Crystal  Symmetry  Theory  Result
NbZr$_4$C$_4$  I4/m  MS1  unit cell volume (Z = 2) 253.3 Å³; volume per atom 14.07 Å³
cubic perovskite TaSrO$_3$  -  DFT-r2SCAN  unit cell volume (Z = 1) 65.50 Å³
CuSbF$_6$  P3m1  r2SCAN+D3(BJ)  unit cell volume (Z = 3) 405.9 Å³; volume per atom 16.91 Å³
CuAu-I Al$_{0.5}$In$_{0.5}$As  -  MACE-MPA-0 (machine-learned potential)  unit cell volume 105.3 Å³; number of atoms in the cell 4; volume per atom 26.33 Å³